First-principles data

ZnTl3AsSe4 (P1, no. 1); HSE06; maximum first-shell bond length around thallium 2.719 Å